First-principles data

Within HSE06 hybrid DFT, the point defect Br_i in amorphous O66.67Ti33.33 (remark: this method failed its lab check; a learned potential made the glass) is found to have a standard deviation of the (+1/0) charge transition level above the VBM across sites of 0.32 eV, a standard deviation of the (0/-1) charge transition level above the VBM across sites of 0.31 eV and a standard deviation of the (+1/-1) charge transition level above the VBM across sites of 0.20 eV.

Within r2SCAN+rVV10, TlCuHfTe2Se in Cmcm is found to have a convex hull distance ΔE_hull of 5 meV per atom, an atomisation energy per atom of 4.23 eV atom⁻¹, a volumetric mass density of 8.34 g/cc and an energy of formation including the spin-orbit interaction of -0.719 eV atom⁻¹.

Tl2InCl3 in Cmcm was studied in HSE06 hybrid DFT, where its calculated energy gap equals 2.96 eV.

NaHg2 in P6/mmm was studied in r2SCAN meta-GGA, where its Hg 5d contribution to N(EF) in states per eV per Hg atom equals 0.006.